DFT results

With DFT-LDA, we obtain for InMn (No. 123) (remark: other calculations of this phase find no net moment) a magnetic moment per formula unit of 3.29 μB.

Calculations on Al₂Ni₉Pd (No. 123) with DFT (PBE) yield a total magnetic moment of 2.73 μB/formula unit.

Calculations on CuAgTi (No. 107) with PBEsol+SOC yield a total magnetic moment of 0.4 μB per formula unit.

Calculations on La2NiCoO6 (R-3) with r2SCAN meta-GGA yield a magnetic moment of 3.0 μB/formula unit.

With HSE06 hybrid DFT, we obtain for Cu₁₆Y₇LiO₃₂ (No. 3) (remark: the magnetic order is undecided) a total spin moment of 0.00 μB/formula unit.

Calculations on Ba2ZnReO6 (Fm-3m) with r2SCAN meta-GGA yield a net magnetic moment of 1.0 μB per formula unit.

With r2SCAN meta-GGA, we obtain for KVAs (P4/nmm) a magnetic moment per formula unit of 0.00 μB.

With DFT (PBEsol), we obtain for Sb₂RuFeO₆ (No. 146) (remark: another spin order may be lower) a net moment of 3.79 μB/formula unit.

With r2SCAN meta-GGA, we obtain for AlRhRuMn (No. 216) a magnetic moment per formula unit of 0.00 μB.

Calculations on BiSn₃In (No. 11) with r²SCAN+rVV10 yield a total magnetic moment per formula unit of 0.00 μB.

With DFT (PBEsol), we obtain for VAl2 (I4/mmm) (remark: not the ground state) a net magnetic moment of 0.61 μB per formula unit.

With r2SCAN meta-GGA, we obtain for Au₄Ag₄Mn (No. 139) a magnetic moment of 0.00 μB/formula unit.

Calculations on MnK₂I₅Cl (No. 107) with DFT (PBEsol) (remark: another spin order may be lower) yield a magnetic moment per formula unit of 3.06 μB.

With BEEF-vdW, we obtain for Pd₂Co₁₂RhCu (No. 44) (remark: another spin order may be lower) a total spin moment of 21.88 μB/formula unit.

With DFT (PBEsol), we obtain for Ga₂Cu₂TiMgLi₂ (No. 115) a magnetic moment of 0.00 μB/formula unit.

Calculations on InMo4O6 (P4/mbm) with r²SCAN+U yield a total magnetic moment per formula unit of 0.00 μ_B.